{"compound": "Ca4MgSi2N6", "space_group": "Fddd", "system": "electrons", "method": "r2SCAN + spin-orbit coupling", "peak relaxation-time-normalized power factor at room temperature [×10¹⁰ W/(m K² s)]": 12, "peak relaxation-time-normalized power factor at 600 K [×10¹⁰ W/(m K² s)]": 29, "peak relaxation-time-normalized power factor at 900 K [×10¹⁰ W/(m K² s)]": 39}